Computed values

* LaRhAgSn2 [P4/nmm]: DFT (r2SCAN) 450 nm reflectance 40 %, 550 nm reflectance 46 %, 633 nm reflectance 48 %, 650 nm reflectance 50 %
* Ba2Ir2Ga [C2/c]: DFT (r2SCAN) 450 nm reflectance 45 %, 550 nm reflectance 48 %, 633 nm reflectance 48 %, 650 nm reflectance 48 %
* SrCu₆Si₄ [P6̄m2, hexagonal]: DFT (r2SCAN) 450 nm reflectance 54 %, 550 nm reflectance 59 %, 633 nm reflectance 65 %, 650 nm reflectance 66 %
* Ca₂Rh₅B₂Bi [P4/mbm, tetragonal]: DFT (r2SCAN) 450 nm reflectance 43 %, 550 nm reflectance 51 %, 633 nm reflectance 53 %, 650 nm reflectance 53 %
* Ca₂Ag₂Ga [Immm, orthorhombic]: DFT (r2SCAN) 450 nm reflectance 61 %, 550 nm reflectance 71 %, 633 nm reflectance 71 %, 650 nm reflectance 71 %
* Pt₆CuGa [Fm3̄m, cubic]: DFT (r2SCAN) 450 nm reflectance 62 %, 550 nm reflectance 66 %, 633 nm reflectance 60 %, 650 nm reflectance 60 %
* Fe3Pt [R-3m]: DFT (r2SCAN) 450 nm reflectance 52 %, 550 nm reflectance 57 %, 633 nm reflectance 58 %, 650 nm reflectance 58 %
* SrCu₂In₅ [Immm, orthorhombic]: DFT (r2SCAN) 450 nm reflectance 67 %, 550 nm reflectance 73 %, 633 nm reflectance 73 %, 650 nm reflectance 73 %
* Pd₈SiSb₂ [C2/m, monoclinic]: DFT (r2SCAN) 450 nm reflectance 48 %, 550 nm reflectance 53 %, 633 nm reflectance 58 %, 650 nm reflectance 59 %
* BaRhInSn [R3m, rhombohedral]: DFT (r2SCAN) 450 nm reflectance 33 %, 550 nm reflectance 49 %, 633 nm reflectance 51 %, 650 nm reflectance 51 %
* CuAg₅Au₂ [Pbam, orthorhombic]: DFT (r2SCAN) 450 nm reflectance 57 %, 550 nm reflectance 81 %, 633 nm reflectance 93 %, 650 nm reflectance 94 %
* ordered Ta₁.₅Nb₁.₅Pd [C2/m, monoclinic]: DFT (r2SCAN) 450 nm reflectance 58 %, 550 nm reflectance 62 %, 633 nm reflectance 65 %, 650 nm reflectance 66 %
* NbMnGe [P6̄2m, hexagonal]: DFT (r2SCAN) 450 nm reflectance 48 %, 550 nm reflectance 49 %, 633 nm reflectance 53 %, 650 nm reflectance 54 %
* Hf₃Zr₇Ga₃Sb₃ [P6̄2m, hexagonal]: DFT (r2SCAN) 450 nm reflectance 51 %, 550 nm reflectance 52 %, 633 nm reflectance 51 %, 650 nm reflectance 52 %
* Sr₂LaSe₃ [C2/m, monoclinic]: r²SCAN+rVV10 450 nm reflectance 13 %, 550 nm reflectance 8 %, 633 nm reflectance 8 %, 650 nm reflectance 8 %
* Sc₃RuB₇ [Cmcm, orthorhombic]: DFT (r2SCAN) 450 nm reflectance 44 %, 550 nm reflectance 43 %, 633 nm reflectance 44 %, 650 nm reflectance 44 %